DFT results

With r²SCAN, we obtain for Np₃AgNa₃S₈ (R-3m) a unit cell volume (hexagonal axes) of 1076 Å³ and a number of formula units Z of 3.

Calculations on Ga₃AlMg₂O₈ (R-3m) with N12-SX yield a unit cell volume (hexagonal axes) of 423.8 Å³ and a number of formula units Z of 3.

Calculations on PaCoTe₂ (P1) with r2SCAN+rVV10 yield a unit cell volume of 104.6 Å³ and a number of formula units Z of 1.

Calculations on Co₃Fe₂Mn (P4/mmm) with r²SCAN yield a unit cell volume (Z = 1) of 69.09 Å³ and a volume per atom of 11.52 Å³.